Calculated properties

Task: estimate the PET-OMat-S (machine-learned potential) result for VNi6In in P4/mmm.
Answer: ΔE_f -0.2 eV/atom

Task: estimate the HSE result for Au₂InSn in R3m.
Answer: ΔE_f -0.1 eV/atom

Q: What does r²SCAN give for Y₂PdPt in P2₁/m?
A: The ΔE_f is -1.1 eV/atom.

Task: estimate the rev-vdW-DF2 result for Pt5Al in P-62m (remark: doubtful: it includes the strain energy of another functional's geometry).
Answer: ΔE_f -0.4 eV/atom

Q: What does r2SCAN+U give for RbCrVO₃F₃ in Pnma?
A: The ΔE_f is -2.7 eV/atom.

Q: What does HSE give for Mg3Mn2FePt6 in Cmmm (remark: not the ground state)?
A: The ΔE_f is -0.8 eV/atom.

Task: estimate the r²SCAN result for ZnGeF6 in Fm-3m.
Answer: ΔE_f -2.6 eV/atom

Q: What does rev-vdW-DF2 give for WSeTe in P1̄ (P-1 order)?
A: The ΔE_f is -0.3 eV/atom.

Task: estimate the r2SCAN+U result for Na2CoO3 in C2/m.
Answer: ΔE_f -1.4 eV/atom

Q: What does AM05 give for Sc₂Pt₃Al in R3̄m?
A: The ΔE_f is -1.1 eV/atom.

Q: What does r2SCAN+rVV10 give for C16H12CdN6O4 in C2/c?
A: The ΔE_f is -0.2 eV/atom.

Task: estimate the r²SCAN result for Mn₃Ni₁₂Ga in P4/mmm.
Answer: ΔE_f -0.2 eV/atom

Q: What does r²SCAN give for NbCrP in P6̄2m?
A: The ΔE_f is -0.7 eV/atom.

Q: What does r²SCAN give for CaEu2V2O8 in R-3m?
A: The ΔE_f is -3.1 eV/atom.

Q: What does r²SCAN give for Ca₃Zn₂In₂ in Cmmm?
A: The ΔE_f is -0.4 eV/atom.

Q: What does GGA-PBEsol give for Ca₂AgGa in Fm3̄m?
A: The ΔE_f is -0.4 eV/atom.